Simulation summary

Crystal; Symmetry; Case; Theory; Remark; Result
film of hexagonal Ti2InN(0001) on cubic SiGe(110); -; -; r2SCAN+rVV10; this method failed a lab check: work of separation; work of separation (WoS) 3.95 J m-2
spinel mercury chromium selenide; -; neutral antisite Se on the Hg sublattice, relative to the pure elements, supercell of 28 atoms; r2SCAN; -; energy of formation 1.55 eV
Sr4HgPb2; R-3m, No. 166; (11-20) facet, film 8.5 angstroms in thickness; rev-vdW-DF2; -; surface ionization potential 3.18 eV
Hf2RuCu; Fm-3m, No. 225; +0.8% axial strain in the [110] direction; PBEsol; -; lowest q = 0 optical phonon frequency ν_opt (minus sign if imaginary) 113.8 cm^-1